First-principles data

We ran DFT (r2SCAN) on NbCuZnIn (space group Pmmm) and found that its interband ε_2 at 0.5 eV is 24, its interband ε_2 at 0.75 eV is 26, its interband ε_2 at 1 eV is 22, its interband ε_2 at 1.25 eV is 15, its interband ε_2 at 1.5 eV is 14 and its interband ε_2 at 2 eV is 12.
We ran DFT (r2SCAN) on SrAg4Ga (space group Cmmm) and found that its interband ε_2 at 3 eV is 3.8 and its interband ε_2 at 5 eV is 4.2.
We ran DFT (r2SCAN) on La2PdAl6Si4 (space group R-3m) and found that its interband ε_2 at 3 eV is 16 and its interband ε_2 at 5 eV is 9.6.
When BaAg2AsTe4 (space group I222) is calculated with r2SCAN+rVV10, the interband ε_2 at 0.5 eV is 2.4, the interband ε_2 at 0.75 eV is 2.7, the interband ε_2 at 1 eV is 5.5, the interband ε_2 at 1.25 eV is 6.0, the interband ε_2 at 1.5 eV is 11 and the interband ε_2 at 2 eV is 11.
When Hf3Zr2Rh3 (space group Immm) is calculated with DFT (r2SCAN), the interband ε_2 at 0.5 eV is 65, the interband ε_2 at 0.75 eV is 55, the interband ε_2 at 1 eV is 46, the interband ε_2 at 1.25 eV is 35, the interband ε_2 at 1.5 eV is 33 and the interband ε_2 at 2 eV is 22.
We ran DFT (r2SCAN) on LaCu2Sn (space group P63/mmc) and found that its interband ε_2 at 3 eV is 12 and its interband ε_2 at 5 eV is 7.6.
When TiPdCu4 (space group F-43m) is calculated with DFT (r2SCAN), the interband ε_2 at 3 eV is 23 and the interband ε_2 at 5 eV is 5.6.
When HfWMn2 (space group Fm-3m) is calculated with DFT (r2SCAN), the interband ε_2 at 0.5 eV is 44, the interband ε_2 at 0.75 eV is 37, the interband ε_2 at 1 eV is 21, the interband ε_2 at 1.25 eV is 21, the interband ε_2 at 1.5 eV is 36 and the interband ε_2 at 2 eV is 41.
We ran DFT (r2SCAN) on CuAg2Au (space group I4/mmm) and found that its interband ε_2 at 3 eV is 5.1 and its interband ε_2 at 5 eV is 4.4.
When CeNi2Ge2 (space group I4/mmm) is calculated with DFT (r2SCAN), the interband ε_2 at 3 eV is 11 and the interband ε_2 at 5 eV is 11.
When Zr5Sn4 (space group P63/mcm) is calculated with DFT (r2SCAN), the interband ε_2 at 3 eV is 16 and the interband ε_2 at 5 eV is 11.
We ran DFT (r2SCAN) on La8IrGa2 (space group C2/m) and found that its interband ε_2 at 3 eV is 12 and its interband ε_2 at 5 eV is 5.5.
When Sc2HfRh4Zn (space group R-3m) is calculated with DFT (r2SCAN), the interband ε_2 at 0.5 eV is 85, the interband ε_2 at 0.75 eV is 54, the interband ε_2 at 1 eV is 43, the interband ε_2 at 1.25 eV is 32, the interband ε_2 at 1.5 eV is 21 and the interband ε_2 at 2 eV is 12.
We ran DFT (r2SCAN) on Ga3Bi (space group P4mm) and found that its interband ε_2 at 0.5 eV is 63, its interband ε_2 at 0.75 eV is 61, its interband ε_2 at 1 eV is 49, its interband ε_2 at 1.25 eV is 51, its interband ε_2 at 1.5 eV is 60 and its interband ε_2 at 2 eV is 44.
When Sc3Pt7Si4 (space group C2/m) is calculated with DFT (r2SCAN), the interband ε_2 at 3 eV is 15 and the interband ε_2 at 5 eV is 9.0.
When ErHg2 (space group P6/mmm) is calculated with DFT (r2SCAN), the interband ε_2 at 3 eV is 12 and the interband ε_2 at 5 eV is 7.9.
We ran DFT (r2SCAN) on LaTiN2 (space group Pmmn) and found that its interband ε_2 at 3 eV is 3.5 and its interband ε_2 at 5 eV is 7.7.
When LaCoRuB2 (space group I-4m2) is calculated with DFT (r2SCAN), the interband ε_2 at 3 eV is 12 and the interband ε_2 at 5 eV is 7.3.
When TiCu2P (space group I41/amd) is calculated with DFT (r2SCAN), the interband ε_2 at 0.5 eV is 68, the interband ε_2 at 0.75 eV is 54, the interband ε_2 at 1 eV is 28, the interband ε_2 at 1.25 eV is 20, the interband ε_2 at 1.5 eV is 20 and the interband ε_2 at 2 eV is 22.
We ran DFT (r2SCAN) on Pd6Ag5Al (space group Cmmm) and found that its interband ε_2 at 3 eV is 8.7 and its interband ε_2 at 5 eV is 4.5.
We ran DFT (r2SCAN) on Hf2Ta2AlC3 (space group P63/mmc) and found that its interband ε_2 at 0.5 eV is 17, its interband ε_2 at 0.75 eV is 14, its interband ε_2 at 1 eV is 16, its interband ε_2 at 1.25 eV is 17, its interband ε_2 at 1.5 eV is 27 and its interband ε_2 at 2 eV is 22.
When Sc5Ir4Cu (space group P4/mmm) is calculated with DFT (r2SCAN), the interband ε_2 at 3 eV is 7.7 and the interband ε_2 at 5 eV is 17.
When Ti4Ta2C5 (space group C2/m) is calculated with DFT (r2SCAN), the interband ε_2 at 3 eV is 13 and the interband ε_2 at 5 eV is 10.
We ran DFT (r2SCAN) on IrPt5Zn6 (space group P2/m) and found that its interband ε_2 at 0.5 eV is 28, its interband ε_2 at 0.75 eV is 20, its interband ε_2 at 1 eV is 19, its interband ε_2 at 1.25 eV is 17, its interband ε_2 at 1.5 eV is 16 and its interband ε_2 at 2 eV is 14.
We ran DFT (r2SCAN) on AgGaAl (space group C2/m) and found that its interband ε_2 at 0.5 eV is 76, its interband ε_2 at 0.75 eV is 58, its interband ε_2 at 1 eV is 50, its interband ε_2 at 1.25 eV is 50, its interband ε_2 at 1.5 eV is 43 and its interband ε_2 at 2 eV is 32.
We ran DFT (r2SCAN) on Sc3Ni2 (space group P-3m1) and found that its interband ε_2 at 3 eV is 12 and its interband ε_2 at 5 eV is 7.2.
When MgRh2IrB (space group P4/mmm) is calculated with DFT (r2SCAN), the interband ε_2 at 0.5 eV is 27, the interband ε_2 at 0.75 eV is 28, the interband ε_2 at 1 eV is 23, the interband ε_2 at 1.25 eV is 16, the interband ε_2 at 1.5 eV is 20 and the interband ε_2 at 2 eV is 28.
When Cs2Hg5 (space group C2/m) is calculated with DFT (r2SCAN), the interband ε_2 at 0.5 eV is 41, the interband ε_2 at 0.75 eV is 26, the interband ε_2 at 1 eV is 16, the interband ε_2 at 1.25 eV is 7.5, the interband ε_2 at 1.5 eV is 5.6 and the interband ε_2 at 2 eV is 6.7.
When VCrMn2 (space group P4/mmm) is calculated with DFT (r2SCAN), the interband ε_2 at 3 eV is 16 and the interband ε_2 at 5 eV is 10.
We ran DFT (r2SCAN) on BaPd4SnP2 (space group P4/mmm) and found that its interband ε_2 at 3 eV is 7.6 and its interband ε_2 at 5 eV is 5.2.
We ran DFT (r2SCAN) on La10Si8N3 (space group P-62m) and found that its interband ε_2 at 3 eV is 14 and its interband ε_2 at 5 eV is 9.1.
We ran DFT (r2SCAN) on SrMgZn2 (space group P63/mmc) and found that its interband ε_2 at 0.5 eV is 77, its interband ε_2 at 0.75 eV is 39, its interband ε_2 at 1 eV is 22, its interband ε_2 at 1.25 eV is 17, its interband ε_2 at 1.5 eV is 14 and its interband ε_2 at 2 eV is 8.6.